Computed values

r2SCAN gives HfWSiGe (space group P21/m) (on the lattice of HfTiSiGe) a density of states within about 0.2 eV of the Fermi level of 0.447 states/eV per atom.
optPBE-vdW predicts that a (100)-oriented slab of Pt4Ni5 (≈8-Å-thick layer, film plane {110} in the underlying cubic frame, outermost Ni exchanged for Co) has a density of states within about 0.2 eV of the Fermi level of 1.371 states/eV per atom, a spin polarisation near the Fermi level of -57.89 % and a largest spin moment on one atom of 1.985 μB.
PBEsol gives ordered CoAl0.75Ga0.25 (space group P4/mmm, No. 123) (at p = 10 GPa) a density of states within about 0.2 eV of the Fermi level of 0.466 states/eV per atom.
r2SCAN+SOC gives MoMnFeGa (space group F-43m, No. 216) a density of states within about 0.2 eV of the Fermi level of 0.178 states/eV per atom.
TASK predicts that CrAsS4 (space group C2/m, No. 12) (initial space group C2/m, form 2) has a density of states within about 0.2 eV of the Fermi level of 0.261 states/eV per atom, a spin polarisation near the Fermi level of 58.09 % and a largest spin moment on one atom of 3.083 μB.
WC predicts that MnIrCoSn (space group F-43m, No. 216) has a density of states within about 0.2 eV of the Fermi level of 0.270 states/eV per atom, a mean Fermi velocity of 6.078 10⁵ m/s, a spin polarisation near the Fermi level of 89.60 % and a largest spin moment on one atom of 3.405 μB.
PBEsol predicts that MoRu2Ag (space group P4/mmm) has a density of states within about 0.2 eV of the Fermi level of 1.265 states/eV per atom, a mean Fermi velocity of 3.798 10⁵ m/s, a shear modulus (Hill average) of 83.10 GPa, a Young's modulus (Hill average) of 221.9 GPa, an elastic constant C11 of 357.2 GPa and an elastic constant C12 of 158.6 GPa.
optB88-vdW gives ordered Ga0.6Al0.4Bi (space group I-4m2, No. 119) a density of states within about 0.2 eV of the Fermi level of 0.095 states/eV per atom.
revTPSS gives Zr2WS2Se4 (space group P3m1, No. 156) a density of states within about 0.2 eV of the Fermi level of 0.273 states/eV per atom.
HSE06 gives the ScPdP (10-10) surface (space group P-62m, No. 189) (22.6-Å-thick slab) a density of states within about 0.2 eV of the Fermi level of 0.206 states/eV per atom.
PBEsol gives HfIr (space group P4/mmm, No. 123) a density of states within about 0.2 eV of the Fermi level of 0.747 states/eV per atom and a mean Fermi velocity of 5.186 10⁵ m/s.
PBEsol predicts that Ba2RuPbS6 (space group P4/mmm, No. 123) (at p = 2 GPa) has a density of states within about 0.2 eV of the Fermi level of 0.554 states/eV per atom and a largest spin moment on one atom of 1.703 μB.
PBEsol predicts that Zr2N2Te (space group P63/mmc) (at 10 GPa) has a density of states within about 0.2 eV of the Fermi level of 0.098 states/eV per atom.
HSE06 gives BaAs3 (space group C2/m) (+2% uniaxial strain along [001]) a density of states within about 0.2 eV of the Fermi level of 0.018 states/eV per atom.
r2SCAN predicts that MnNiSb2 (space group P-3m1, No. 164) (remark: not the ground state) has a density of states within about 0.2 eV of the Fermi level of 0.602 states/eV per atom, a mean Fermi velocity of 4.933 10⁵ m/s, a spin polarisation near the Fermi level of -35.59 %, a shear modulus (Hill average) of 38.81 GPa, a Young's modulus (Hill average) of 100.2 GPa and an elastic constant C11 of 125.3 GPa.
PBEsol+SOC gives In2NAs (space group P-4m2, No. 115) a density of states within about 0.2 eV of the Fermi level of 0.173 states/eV per atom and a mean Fermi velocity of 2.687 10⁵ m/s.